Compound  Symmetry  Method  Result
BiMn6O8(PO4)  F-43m  r2SCAN+U  shortest P–O bond length 1.53 Å; shortest Mn–O bond length 2.00 Å; shortest Bi–O bond length 2.41 Å
SrGaTeO6  P-31c  r2SCAN  shortest Te–O bond length 1.92 Å; shortest Ga–O bond length 1.98 Å; shortest Sr–O bond length 2.53 Å
Ni8Cu  I4/mmm  r2SCAN  Ni–Ni nearest-neighbor distance 2.43 Å; shortest Ni–Cu bond length 2.48 Å
Ca2Al(OH)6I·2H2O  P1  r2SCAN+rVV10  shortest O–H bond length 0.96 Å; shortest Al–O bond length 1.90 Å; shortest Ca–O bond length 2.35 Å; shortest H–I bond length 2.53 Å
Rb3TiBr6  P21/c  r2SCAN+U+rVV10  shortest Ti–Br bond length 2.59 Å; shortest Rb–Br bond length 3.27 Å
Ag2CdSnBr6  R3  r2SCAN+rVV10  shortest Cd–Br bond length 2.75 Å; shortest Ag–Br bond length 2.79 Å; shortest Sn–Br bond length 2.92 Å
ZrNi2Pt  P4/mmm  r2SCAN  shortest Ni–Pt bond length 2.70 Å; shortest Zr–Ni bond length 2.70 Å
Li2AgPO4  I-42m  r2SCAN  shortest P–O bond length 1.55 Å; shortest Li–O bond length 2.00 Å; shortest Ag–O bond length 2.35 Å